Calculated properties

[PET-MAD-S 1.6 (machine-learned potential)] Cd3Zn2S2Te3 [Imm2, #44]: volume of the conventional unit cell (20 atoms) = 564.8 Å³, volume per atom = 28.24 Å³
[DFT (PBE)] B2NAs [P-4m2, #115]: volume of the conventional unit cell = 38.63 Å³, number of formula units Z = 1
[vdW-DF-cx] kesterite copper zinc germanium selenide: volume of the conventional unit cell = 347.7 Å³, number of formula units Z = 2, volume per atom = 21.73 Å³
[HSE06+D3] C2H4N2Se2 [P21/c, #14]: volume of the conventional unit cell = 277.9 Å³, number of atoms in the cell = 20
[r2SCAN+rVV10] A15 Zr3Au [Pm-3n, #223]: volume of the conventional unit cell = 165.3 Å³, number of formula units Z = 2
[DFT (PBEsol)] In2AlSb3 [Cmcm]: volume of the conventional unit cell (Z = 4) = 611.2 Å³, volume per atom = 25.47 Å³
[MACE-MPA-0 (machine-learned potential)] arsenic pentoxide [Cmmm, #65]: volume of the conventional unit cell = 161.7 Å³, number of atoms in the cell = 14
[DFT (r2SCAN)] La3Ce2NpN6 [C2/m, #12]: volume of the conventional unit cell (24 atoms) = 409.4 Å³